CuAl2Ga3O8 (space group R3m, rhombohedral) | DFT-r2SCAN | E_f -2.2 eV per atom
TiV4Mn5 (space group P4/mmm, tetragonal) | DFT-r2SCAN | Ti 3d contribution to N(EF) in states per eV per Ti atom 0.45 | V 3d contribution to N(EF) in states per eV per V atom 0.36 | Mn 3d contribution to N(EF) in states per eV per Mn atom 0.37
orthorhombic NiGe (001) on top of orthorhombic CoAsS (010) | r2SCAN+rVV10 | minimum interfacial distance 2.18 Å | interface dipole (ID) -0.502 eV
Cu2RuBr6 (space group R-3, rhombohedral) | DFT (LDA) | maximum spin magnetic moment on a single atom 0.193 μB
TiMoTe3F (space group P3m1, trigonal) | r2SCAN+rVV10 | Pugh's ratio B/G 1.54 | speed of longitudinal sound waves 3.39 km s⁻¹ | shear-wave speed cs 2.00 km s⁻¹ | average elastic wave velocity vm 2.22 km s⁻¹ | Debye temp. 234 K | κL,min 0.52 W/mK
Mg4RhCu (space group P4/mmm, tetragonal) | DFT-r2SCAN | absorption cross section per particle volume (C_abs/V) for a small sphere immersed in water, 400 to 700 nm 18 μm²/μm³ | absorption cross section per particle volume (C_abs/V) for a small sphere immersed in water, 700 to 1350 nm 4.7 μm²/μm³
Mn5Ga2 (space group I4/mmm, tetragonal) | DFT-PBEsol | density ρ 8.53 g/cm3 | density of states at the Fermi energy 0.83 per eV per atom
Gd2Fe2I (space group P63/mmc) | DFT-r2SCAN | number of electrons in occupied 5d states per Gd atom 2.2 | gadolinium 5d band centre (filled states only, Fermi level at zero) -2.21 eV | number of electrons in occupied 4f states per Gd atom 7.0 | gadolinium 4f band centre (filled states only, Fermi level at zero) -5.67 eV | number of electrons in occupied 3d states per Fe atom 6.8 | iron 3d band centre (filled states only, Fermi level at zero) -2.18 eV
α-Pt2Si (100) on top of tetragonal SnO (001) | r2SCAN+rVV10 (remark: this method failed a lab check: work of separation) | work of separation 1.44 J/m^2
ordered MoSe0.5S1.5 (space group P3m1, trigonal), substitutional Gd impurity at the Mo site (GdMo), Wyckoff site 1a, x = 0, y = 0, z = 0 | DFT-HSE06 (remark: further charges may be stable; 4f levels left out) | (0/-1) CTL above the VBM 0.09 eV | (0/-1) CTL below the CBM 1.08 eV
ScCu9Ga2 (space group R-3m) | DFT-r2SCAN | hyperbolic bandwidth 0.00 eV | interband ε2 averaged over 800–2500 nm 54
4H-SiC (space group P63mc), W on Si's site, site 2a at 0 0 0 | r2SCAN with HSE06 band edges | ZPL for capture of a valence-band hole (initial charge state 0) 1.80 eV | structural relaxation energy after a defect of charge 0 captures a hole 0.34 eV | average phonon energy for hole capture in charge state 0 91 meV | lower-bound Huang-Rhys factor for capture of a hole by the defect with charge 0 3.8 | classical hole capture barrier (q = 0) 1.54 eV | luminescence peak if a centre of charge 0 captures a hole radiatively 1.46 eV